DFT results

Within r2SCAN+rVV10, RbAgLa2Br8 [P2/m, No. 10] is found to have a theoretical least direct gap of 2.95 eV.
Fm-3m Mg2Si(111) on F-43m GaAs(110) was studied in r2SCAN+rVV10, where its work of separation equals 0.686 J/m², its shortest distance across equals 2.53 Å and its interface dipole equals -1.29 eV.
Within r²SCAN, TlNiPaS3 [Cmcm, No. 63] is found to have a theoretical band gap of 0.6 eV.
Within r2SCAN+rVV10 shifted to the HSE06 gap, La2NTe [Cccm, No. 66] is found to have a refractive index at 589 nm (along a) of 3.13, a refractive index at 589 nm (along b) of 3.08 and a refractive index at 589 nm (along c) of 3.15.
Ti3RuRh2 [P4/mmm] was studied in r²SCAN, where its mean Bader basin volume (Ti) equals 9.4 Å³, its mean Bader basin volume (Ru) equals 19.9 Å³ and its mean Bader basin volume (Rh) equals 19.8 Å³.
ZnIn2SnAs4 [I-42m, No. 121] (at 300 kelvin) was studied in r2SCAN+rVV10, where its lattice thermal conductivity (a) equals 17 W/(m K), its lattice thermal conductivity (b) equals 17 W/(m K) and its lattice thermal conductivity (c) equals 17 W/(m K).
Within r²SCAN, the (11-20) Ag3Cu surface [P-6m2, No. 187] (7.0 Å thick film) (remark: doubtful: the cells may differ in a second way, such as a distortion that only some of them made, so their differences needn't come from the stated change) is found to have a surface energy of 1.0 J/m².
GaGeBr5 [Cc, No. 9] was studied in HSE, where its theoretical least direct gap equals 3.20 eV and its theoretical band gap with spin-orbit coupling equals 3.15 eV.
Y3RuIr2 [P-3m1] was studied in r²SCAN, where its colour CIELAB (L*) equals 73, its colour CIELAB (a*) equals 8, its colour CIELAB (b*) equals 14 and its colour CIELAB (C*) equals 16.
Within r²SCAN, BaMg3Ir [Pm-3m, No. 221] (remark: metallic, and in good metals electrons carry most of the heat) is found to have a bulk over shear modulus of 2.45, a longitudinal sound speed of 3.91 km/s, a transverse sound speed of 2.01 km/s, a mean sound speed of 2.25 km/s, a Debye temperature of 223 K and a minimum lattice thermal conductivity of 0.49 W/(m K).
Within HSE06+SOC, SrZnSn [P63/mmc, No. 194] is found to have a undoped Seebeck coefficient with scattering by density of states (300 K) of 102 μV/K, a undoped Seebeck coefficient with scattering by density of states (600 K) of 72 μV/K and a undoped Seebeck coefficient with scattering by density of states (900 K) of 60 μV/K.
Ba2Al3 [C2/c, No. 15] was studied in r²SCAN, where its theoretical band gap equals 0.0 eV.
Li on Cd's site in HgCd3Cl8 [R-3m] (in equilibrium with the phases into which the crystal would decompose) was studied in r2SCAN+rVV10 with HSE06 band edges (remark: further charges may be stable), where its formation energy with Fermi level at valence band top (charge +1) equals 1.84 eV, its formation energy with Fermi level at valence band top (charge 0) equals 1.36 eV and its formation energy with Fermi level at valence band top (charge -1) equals 2.58 eV.
Ra2CaPaO6 [C2/m, No. 12] was studied in r²SCAN, where its field gradient Vzz (Ra) equals 7.13 ×10²¹ V/m², its field gradient's asymmetry (Ra) equals 0.97, its field gradient Vzz (Ca) equals -0.36 ×10²¹ V/m², its field gradient's asymmetry (Ca) equals 0.93, its quadrupole coupling size (Ca) equals 0.354 MHz and its highest NQR line (Ca) equals 0.069 MHz.
Rb2Pu2HfSe6 [C2/m, No. 12] was studied in r2SCAN+rVV10, where its energy of formation equals -1.7 eV per atom.
GaSb3As4 [P-3m1] (on the lattice of GaAl3As4) was studied in GGA-PBEsol, where its mean distance to the nearest neighbour equals 2.609 Å and its mean distance from the Sb site to its 6 nearest neighbours equals 2.682 Å.
Within r²SCAN, Cu2Sc2Ge4O13 [P21/m, No. 11] (at 600 kelvin) is found to have a median free path (heat carriers) of 20 nm, a median speed (heat carriers) of 2.5 km/s and a median lifetime (heat carriers) of 6.9 ps.
Within r2SCAN+SOC, RbCsPtF6 [P312, No. 149] is found to have a volume of 22 Å³ per atom.
NbHfB2 [Amm2] was studied in PBEsol+DMFT, where its largest lasting moment of a d shell in the paramagnet equals 0.076 μB, its largest instantaneous moment of a d shell equals 1.693 μB and its mass enhancement of the quasiparticles equals 1.047.
C11H10BrN3O [P-1, No. 2] was studied in r2SCAN+rVV10, where its electrons per atom (filled shells, C 2p) equals 2.8, its band centre from the valence band top (filled shells, C 2p) equals -4.72 eV, its electrons per atom (filled shells, H 1s) equals 0.7, its band centre from the valence band top (filled shells, H 1s) equals -4.99 eV, its electrons per atom (filled shells, O 2p) equals 4.6 and its band centre from the valence band top (filled shells, O 2p) equals -2.94 eV.
Na2Cu(NO3)4 [P21/c, No. 14] was studied in r²SCAN, where its rms displacement at 298 K (Na, a) equals 0.153 Å, its rms displacement at 298 K (Na, b) equals 0.159 Å, its rms displacement at 298 K (Na, c) equals 0.183 Å, its rms displacement at 298 K (Cu, a) equals 0.142 Å, its rms displacement at 298 K (Cu, b) equals 0.128 Å and its rms displacement at 298 K (Cu, c) equals 0.122 Å.
Within HSE03, BaLaZn2Ge2 [P-3m1] is found to have a volume of 26 Å³ per atom.
Within r2SCAN+U, CaTiVO5 [C2/c, No. 15] (remark: elastically unstable) is found to have an elastic constant (C46) of 61.8 GPa.
the (10-10) BaPtSb surface [P-6m2, No. 187] (outermost layer Pt, subsurface Sb) was studied in r2SCAN+rVV10, where its work function equals 5.0 eV.